Computed values

barium gallium oxide (BaGa4O7) in P6_3/m by GW (G0W0 from r²SCAN) => computed smallest direct gap 5.68 eV, renormalisation factor Z at the valence-band maximum 0.78, quasiparticle renormalization factor Z at the CBM 0.85, computed band gap with SOC 5.62 eV, computed spin-orbit-corrected direct band-gap energy 5.67 eV
C16H18N4O4 in P-1 by r²SCAN+rVV10 shifted to the HSE06 gap => index of refraction at 51° to the a-axis for a wavelength of 589 nm 1.50, real part of the refractive index at 589 nm with the electric field 30° off the b axis 1.78, index of refraction at 40° to the a-axis for a wavelength of 589 nm 2.17